First-principles data

crystal  space group  theory  remark  result
filled skutterudite Fe4Sb12Sr  -  PBE  -  cell volume (34 atoms) 783.7 Å³
orthorhombic Pt-Sn compound PtSn4  Ccce, #68  PBE  -  unit cell volume (20 atoms) 495.6 Å³; volume per atom 24.78 Å³
tetragonal Zr-Ru-Pd compound Zr4RuPd  P4/mmm, #123  PBEsol  -  unit-cell volume 113.4 Å³; number of formula units Z 1; volume per atom 18.90 Å³
hcp Hf  -  PET-OMAD-S (machine-learned potential)  -  unit cell volume 43.43 Å³; number of atoms in the cell 2; volume per atom 21.71 Å³
hexagonal TiCoGe (titanium cobalt germanide)  P63/mmc, #194  HSE06  doubtful: a missing or small moment may come from starting with too little spin, or none  conventional cell volume 77.99 Å³; number of formula units Z 2; volume per atom 13.00 Å³
monoclinic HfO5Te  C2/c, #15  r2SCAN  -  cell volume V (Z = 4) 349.4 Å³; volume per atom 12.48 Å³
Fe2O4Pb spinel  -  HSE06  not the ground state  unit cell volume (56 atoms) 730.7 Å³
Al4Sb3P  P-43m  MACE-MPA-0 (machine-learned potential)  -  unit-cell volume 217.5 Å³; number of atoms in the cell 8
orthorhombic LaRhO3 (lanthanum rhodium oxide)  Pnma, #62  r2SCAN+rVV10  -  unit-cell volume (Z = 4) 248.2 Å³; volume per atom 12.41 Å³
Y4Cu3AgSe8  P3m1  r2SCAN  -  unit cell volume 381.9 Å³; number of formula units Z 1
NiCuAl2  Fm-3m  LDA  -  cell volume (16 atoms) 189.9 Å³
orthorhombic CuTaNbSb3 (copper tantalum niobium antimonide)  I212121, #24  mBEEF  -  unit-cell volume 458.0 Å³; number of formula units Z 4
monoclinic Zr2FeSi2 (zirconium iron silicide)  C2/m, #12  PET-OMat-S (machine-learned potential)  -  conventional cell volume 322.4 Å³; number of formula units Z 4; volume per atom 16.12 Å³
NbWSe4  P-6m2  PBE+D3(BJ)  -  unit-cell volume 122.9 Å³; number of formula units Z 1; volume per atom 20.49 Å³
trigonal GeSi  P3m1, #156  PBEsol  -  conventional cell volume 169.9 Å³; number of atoms in the cell 8
rhombohedral BrLaLiN  R3m, #160  PET-OMAD-S+D3(BJ) (machine-learned potential)  -  volume of the unit cell (hexagonal axes) 243.0 Å³; number of formula units Z 3
monoclinic O49W18  -  revPBE+D3  -  cell volume V (Z = 1) 896.5 Å³; volume per atom 13.38 Å³
NiB4  R-3m  TM  -  cell volume (hexagonal axes, 15 atoms) 107.2 Å³
tetragonal MgZnSe2 (magnesium zinc selenide)  I-42d, #122  r2SCAN  -  volume of the unit cell 391.7 Å³; number of atoms in the cell 16
hexagonal TiRh6B3 (titanium rhodium boride)  P63mc, #186  r2SCAN  -  unit cell volume 235.8 Å³; number of atoms in the cell 20
orthorhombic Sr-Pd-Al compound SrPdAl3  Fmm2, #42  HSE06  -  unit cell volume (Z = 4) 418.6 Å³; volume per atom 20.93 Å³
rhombohedral YBiMg2O6 (yttrium bismuth magnesium oxide)  R3, #146  r2SCAN  -  volume of the unit cell (hexagonal axes) 365.7 Å³; number of formula units Z 3; volume per atom 12.19 Å³
Cs2MgFeH6  P-3m1  HSE06  -  cell volume (Z = 1) 165.0 Å³
trigonal AlAsGaSb  P3m1, #156  PBEsol  -  unit cell volume 103.9 Å³; number of atoms in the cell 4
Sn2CSi  R3m  PBEsol  -  unit-cell volume (hexagonal axes, 12 atoms) 252.5 Å³
cubic CN3Zr4  Pm-3m, #221  PBE  -  cell volume V (Z = 1) 98.20 Å³
orthorhombic Sr-Rh-Ga compound SrRh2Ga3  Cmcm, #63  r2SCAN  -  volume of the unit cell (24 atoms) 447.6 Å³
FeS  P4/nmm  LDA  -  conventional cell volume (Z = 2) 60.05 Å³
cubic Ba2LuO6P  Fm-3m, #225  r2SCAN  -  unit cell volume 504.6 Å³; number of formula units Z 4
zinc-blende SZn  F-43m, #216  r2SCANh  -  unit cell volume 156.6 Å³; number of atoms in the cell 8; volume per atom 19.58 Å³
cubic Ba2GaNbO6 (barium gallium niobium oxide)  Fm-3m, #225  r2SCAN  -  unit cell volume (Z = 4) 524.4 Å³
tetragonal Ti-Pt-Ni compound TiPt2Ni  I4/mmm, #139  r2SCAN  -  unit cell volume 111.7 Å³; number of formula units Z 2; volume per atom 13.97 Å³